{"compound": "ThIr5(0001) (P6/mmm) deposited on Si(100) (Fd-3m)", "method": "r2SCAN+rVV10", "d_min (film–substrate) [Å]": 2.30, "interfacial dipole [eV]": 0.713}
{"compound": "Y8CoIr2", "space_group": "#12", "method": "DFT (r2SCAN)", "width of the hyperbolic frequency range [eV]": 0.00, "average interband dielectric loss factor ε″ over the 800–2500 nm band": 33}
{"compound": "BaRuCoO5", "space_group": "#15", "method": "DFT-PBEsol", "remark": "doubtful", "lowest zone-center optical phonon frequency (negative if imaginary) [cm⁻¹]": 38.04}
{"compound": "LaPd4Ag", "space_group": "#216", "method": "DFT (r2SCAN)", "La 5d projected DOS at the Fermi level (states/eV per La atom)": 0.83, "La 4f projected DOS at the Fermi level (states/eV per La atom)": 0.047, "Pd 4d projected DOS at the Fermi level (states/eV per Pd atom)": 0.74, "Ag 4d projected DOS at the Fermi level (states/eV per Ag atom)": 0.026}
{"compound": "V4C2AsS", "space_group": "#187", "method": "DFT (r2SCAN)", "lightness (L*)": 77, "colour parameter a*": -6, "CIELAB b*": 10, "chroma C*": 11}
{"compound": "Ca5P3H", "space_group": "#193", "method": "DFT (r2SCAN)", "E_form [eV per atom]": -1.3}
{"compound": "Ta2Ge3", "space_group": "#12", "method": "N12", "remark": "doubtful: it includes the strain energy of another functional's geometry", "E_form [eV per atom]": -0.3}
{"compound": "LaYCo", "space_group": "#71", "system": "+0.8% strain applied along the [100] axis", "method": "DFT (r2SCAN)", "lowest zone-center optical phonon frequency (negative if imaginary) [cm⁻¹]": 53.62}
{"compound": "ordered In0.5Al0.5As0.5Sb0.5", "space_group": "#11", "method": "DFT (LDA)", "remark": "doubtful: it includes the strain energy of another functional's geometry", "E_form [eV per atom]": -0.1}
{"compound": "MgTi3O6", "space_group": "#146", "system": "spin-restricted", "method": "DFT (r2SCAN)", "volume [Å³/atom]": 10}
{"compound": "BaNb5O8", "space_group": "P4/m", "system": "-0.75% biaxial strain in the (001) plane", "method": "DFT (r2SCAN)", "volume [Å³/atom]": 13}
{"compound": "InGaPAs", "space_group": "R3m", "system": "-4.5% biaxial strain in the (0001) plane", "method": "DFT-PBEsol", "lowest zone-center optical phonon frequency (negative if imaginary) [cm⁻¹]": 37.17}
{"compound": "Cu2CdPbS2Se2", "space_group": "#5", "method": "DFT (LDA)", "D(E) averaged from about 0.2 eV below to about 0.2 eV above EF [states/eV per atom]": 0.248}
{"compound": "LaYSb", "space_group": "#129", "method": "r2SCAN+rVV10", "logarithmic volume derivative of the magnetic moment": -0.09, "inverse volume compressibility [GPa]": 60.3}
{"compound": "barium chlorate", "space_group": "#43", "method": "DFT (r2SCAN)", "G-modulus [GPa]": 13, "modulus of elasticity in tension [GPa]": 35}
{"compound": "AlRhO3", "space_group": "#194", "method": "hybrid DFT (HSE06)", "calculated electronic band gap [eV]": 3.9}
{"compound": "BaCu4Te3", "space_group": "#63", "method": "DFT (r2SCAN)", "energy above the convex hull [meV per atom]": 25, "crystal binding energy relative to isolated atoms [eV per atom]": 3.61, "mass per unit volume [g/cm3]": 6.79, "formation enthalpy with spin-orbit coupling [eV per atom]": -0.554}
{"compound": "BaEuH2I2", "space_group": "#99", "method": "r2SCAN+rVV10 shifted to the HSE06 gap", "n(E ⊥ c) at 589 nm": 2.09, "refractive index nc at 589 nm": 2.10}
{"compound": "SrCo2Si2", "space_group": "#70", "method": "DFT (r2SCAN)", "NN Co–Si separation [Å]": 2.24, "NN Sr–Si separation [Å]": 3.17}
{"compound": "CaMg2As2", "space_group": "#164", "system": "La at the Ca position, at the defect's most favorable μ limit", "method": "r2SCAN with HSE06 band edges", "E_f(q = +1, EF = E_VBM) [eV]": -1.29, "E_f(q = 0, EF = E_VBM) [eV]": 0.59}
{"compound": "ordered Mg0.25Cd0.75S0.75Se0.25", "space_group": "#156", "system": "biaxially strained by +2.4% in the (0001) plane", "method": "AM05", "volume [Å³/atom]": 26}
{"compound": "Mn2FeRh3", "space_group": "P-3m1", "method": "DFT (r2SCAN)", "mass per unit volume [g/cm3]": 9.53, "decomposition energy (negative if stable) [meV per atom]": 5, "crystal binding energy relative to isolated atoms [eV per atom]": 4.95, "density of states at the Fermi energy [per eV per atom]": 0.63}
{"compound": "O0.6667Ge0.3333 glass", "system": "Ti at the Ge position, site average, Fermi energy at the valence-band edge, reference phases ω-Ti and pure Ge", "method": "DFT (r2SCAN)", "remark": "the same calculation in HSE06 failed its lab check; a learned potential made the glass; only 2 of 6 sites gave a value", "formation energy in charge state -1 [eV]": 0.02}
{"compound": "C12H20Cl2ORuS", "space_group": "#2", "method": "r2SCAN+rVV10", "unsigned quadrupole coupling constant (QCC) of O [MHz]": 9.54, "O NQR frequency ν_NQR (highest line) [MHz]": 2.86, "Vzz(S) [×10²¹ V/m²]": -10.9, "quadrupole asymmetry parameter for sulfur": 0.45, "unsigned quadrupole coupling constant (QCC) of S [MHz]": 18.2, "S NQR frequency ν_NQR (highest line) [MHz]": 9.42}